First-principles data

r²SCAN+rVV10 gives Na2Li4S3 (space group P4/nmm) a cell volume (18 atoms) of 297.7 Å³.
PBEsol gives MgCd3Cu6Si2 (space group P3m1) a cell volume (12 atoms) of 169.8 Å³ and a volume per atom of 14.15 Å³.